Within HSE06+D3(BJ), C₄H₆S₂ in Fdd2 is found to have a theoretical energy gap of 4.91 eV.
Sn₃GeS₂Se₆ in P3m1 (uniaxial [11̄00] strain of +2.4%, laterally clamped) was studied in r²SCAN+D3(BJ)-ATM, where its theoretical energy gap equals 0.26 eV.
Within DFT-PBEsol, GaAlN2 in R-3m (at 3 GPa) is found to have a theoretical energy gap of 2.39 eV.
NaB15 in Imma (on the r2SCAN structure) was studied in HSE06 with spin-orbit coupling, where its theoretical energy gap equals 0.46 eV.
Within DFT-HSE06, Ti₄InN₂S in P6̄m2 (biaxial ε∥ = -2.4%, (112̄0) plane) is found to have a theoretical energy gap of 0.00 eV.
Within DFT-HSE06, LiYPdGe in F4̄3m is found to have a theoretical energy gap of 0.60 eV.
Sc₃Cu₄ in I4/mmm (biaxial ε∥ = +1.6%, (001) plane) was studied in DFT-r2SCAN, where its theoretical energy gap equals 0.00 eV.
Within HSE12, CaPdAg in Imma is found to have a theoretical energy gap of 0.00 eV.
Within DFT-r2SCAN, ScSi₃ in Cmcm is found to have a theoretical energy gap of 0.00 eV.
Al₃Cm₃Si₃O₁₂N₂ in C2 was studied in DFT-HSE06, where its theoretical energy gap equals 5.01 eV.
lanthanum rhodate in Pnma was studied in DFT-HSE06, where its theoretical energy gap equals 2.14 eV. Experiment gives it a band gap of 1.6 eV.
Within DFT-HSE06, NaPbTaO₅ in C2/c is found to have a theoretical energy gap of 2.61 eV.
Within DFT-r2SCAN, Tb2ScNi6Al9 in P6/mmm (remark: 4f levels left out) is found to have a theoretical energy gap of 0.00 eV.
Within HSEsol, Rb₂CuCl₃ in I4/mmm is found to have a theoretical energy gap of 3.03 eV.
Within DFT-r2SCAN, LiGdSi2N4 in Pc is found to have a theoretical energy gap of 3.51 eV.
Within r²SCAN+rVV10, bismuth pentafluoride in C2/c is found to have a theoretical energy gap of 2.79 eV.